Calculated properties

With DFT (r2SCAN), we obtain for Au3SnBiSb (No. 63) (remark: doubtful: the cell and its end members may not have kept one structure) a ΔE_mix vs. I4/mmm Au3SnSb2 and I4/mmm Au3SnBi2 of 4.201 meV per atom.